Within r2SCAN0, tetragonal spinel LiZnNbO4 in P4322 is found to have a unit cell volume of 304.1 Å³ and a number of atoms in the cell of 28. La3Cu2 in P4/mbm, tetragonal was studied in r2SCAN meta-GGA, where its unit cell volume equals 269.0 Å³ and its number of atoms in the cell equals 10. Within HSE06 hybrid DFT, Pb3SnSe4 in R-3m is found to have a unit cell volume (hexagonal axes) of 691.4 Å³, a number of formula units Z of 3 and a volume per atom of 28.81 Å³. Within r2SCAN meta-GGA, ReO2 in Pbcn is found to have a unit cell volume (Z = 4) of 124.8 Å³ and a volume per atom of 10.40 Å³. Y3Lu3Ru4In2 in I4/mmm, tetragonal was studied in HSE06 hybrid DFT, where its unit cell volume (Z = 2) equals 510.1 Å³. Zr3Ti2Au3 in P63/mcm was studied in r2SCAN meta-GGA, where its unit cell volume equals 308.2 Å³ and its number of atoms in the cell equals 16. Y6BiO12 in R-3, rhombohedral was studied in HSE12s, where its unit cell volume (hexagonal axes, Z = 3) equals 779.5 Å³. Within r2SCAN meta-GGA, Y3Au4Al7 in Immm is found to have a unit-cell volume (28 atoms) of 539.3 Å³. Within GGA-PBEsol, Zr2TiSiO8 in Imm2 is found to have a cell volume V (24 atoms) of 260.8 Å³ and a volume per atom of 10.87 Å³. ReFeRhGe in F-43m, cubic was studied in WC, where its unit cell volume (Z = 4) equals 217.0 Å³ and its volume per atom equals 13.56 Å³. Within r2SCAN meta-GGA, K2ZnBr4 in P21/m is found to have a volume of the unit cell of 469.8 Å³, a number of atoms in the cell of 14 and a volume per atom of 33.56 Å³. Within GGA-PBE, CsTmCdTe3 in Cmcm, orthorhombic is found to have a volume of the conventional unit cell (Z = 4) of 926.4 Å³. Within PET-OMAD-S (machine-learned potential), AuIn2Ag2Sb in R-3m, rhombohedral is found to have a unit cell volume (hexagonal axes) of 414.4 Å³ and a number of atoms in the cell of 18. Within HSEsol, TiFeO3 in Amm2 is found to have a unit cell volume of 114.8 Å³ and a number of formula units Z of 2. Within HSE06 hybrid DFT, In2Ge3Te3O18 in P321, trigonal is found to have a unit cell volume of 307.3 Å³ and a number of atoms in the cell of 26. Within r2SCAN+rVV10, Cu5Ag in P-6m2, hexagonal is found to have a cell volume of 74.42 Å³, a number of atoms in the cell of 6 and a volume per atom of 12.40 Å³. Within SevenNet-l3i5 (machine-learned potential), CaNiSnGe2 in I4mm, tetragonal is found to have a cell volume (10 atoms) of 205.2 Å³. Sr2RuBO6 in Fm-3m, cubic was studied in SevenNet-0 (machine-learned potential) (remark: not the ground state), where its unit cell volume (40 atoms) equals 431.8 Å³. Within r2SCAN meta-GGA, Mg2AgLa in Fm-3m is found to have a volume of the unit cell (Z = 4) of 378.4 Å³. Ga4AlP5 in R3m was studied in DFT-LDA, where its volume of the conventional unit cell (hexagonal axes) equals 592.2 Å³ and its number of formula units Z equals 3. CsRbCaCl4 in I4mm was studied in PET-MAD-S 1.6 (machine-learned potential), where its volume of the conventional unit cell equals 485.0 Å³ and its number of atoms in the cell equals 14. Within GGA-PBEsol, La2Pt4InSi3 in P-4m2 is found to have a unit cell volume (Z = 1) of 189.0 Å³. Within r2SCAN meta-GGA, InP (indium phosphide) is found to have a unit cell volume of 205.9 Å³ and a number of formula units Z of 4. Within r2SCAN meta-GGA, V8NiPd2Pt in C2/m, monoclinic is found to have a unit cell volume of 321.9 Å³ and a number of formula units Z of 2.